Computed values

RbSbO2 (C2/c) was studied in SevenNet-0 (machine-learned potential), where its cell volume V (Z = 4) equals 359.1 Å³ and its volume per atom equals 22.44 Å³.

calcite-type GaBO3 (R-3c) was studied in DFT (r2SCAN), where its cell volume V (hexagonal axes) equals 258.0 Å³ and its number of formula units Z equals 6.

Ru2IrNi2Al5 (P4mm) was studied in DFT (LDA), where its unit cell volume equals 124.0 Å³ and its number of atoms in the cell equals 10.

Ti2WB2 (P4/mbm) was studied in DFT (r2SCAN), where its cell volume (10 atoms) equals 114.9 Å³.

Within DFT (r2SCAN), ZrAs2O7 (P21/c) is found to have a unit cell volume (40 atoms) of 651.6 Å³.

Gd12Nb3VO28 (C2/m) was studied in DFT (r2SCAN), where its unit-cell volume (Z = 2) equals 1185 Å³ and its volume per atom equals 13.47 Å³.

Within r2SCAN+rVV10, TcCo3P2 (P21/m) is found to have a unit cell volume of 132.6 Å³ and a number of formula units Z of 2.

Within DFT (r2SCAN), YNi4Si2 (P42/mnm) is found to have a volume of the unit cell (Z = 2) of 185.1 Å³ and a volume per atom of 13.22 Å³.

Within r2SCAN+rVV10, BiPS4 (Ibca) is found to have a unit cell volume of 2290 Å³ and a number of atoms in the cell of 96.

Within PET-OMAD-S (machine-learned potential), TiSi2 (I4/mmm) is found to have a unit cell volume (Z = 2) of 83.58 Å³ and a volume per atom of 13.93 Å³.

Within r2SCAN+rVV10, RbF2 (I4/mmm) is found to have a cell volume (Z = 4) of 228.8 Å³.

Within PET-OMat-S+D3(BJ) (machine-learned potential), CuBi2S3F (P21/m) is found to have a unit cell volume of 273.5 Å³, a number of atoms in the cell of 14 and a volume per atom of 19.54 Å³.

Within rev-vdW-DF2, CuI-IV is found to have a cell volume (hexagonal axes, Z = 6) of 317.8 Å³.

CaFe3O(PO4)3 (P2_1/m) was studied in r2SCAN+U, where its volume of the unit cell equals 480.4 Å³, its number of atoms in the cell equals 40 and its volume per atom equals 12.01 Å³.

ZnGa2O2 (P21/c) was studied in DFT (r2SCAN), where its volume of the unit cell equals 284.2 Å³ and its number of formula units Z equals 4.

Within DFT (r2SCAN), Er3Au (Pnma) is found to have a unit-cell volume of 432.8 Å³ and a number of atoms in the cell of 16.